First-principles data

YMnAl₄ (Pmma, no. 51)
functional: r2SCAN with spin–orbit coupling
magnetic polarization J (spin only): 0.19 T

CrNi₁₄Ga (P4/mmm, no. 123)
functional: r2SCAN with spin–orbit coupling
magnetic polarization J (spin only): 0.36 T

YMg4Co (Pmma)
functional: r2SCAN with spin–orbit coupling
magnetic polarization J (spin only): 0.08 T

LiBaVCl₆ (P312, no. 149)
functional: r2SCAN with spin–orbit coupling
magnetic polarization J (spin only): 0.10 T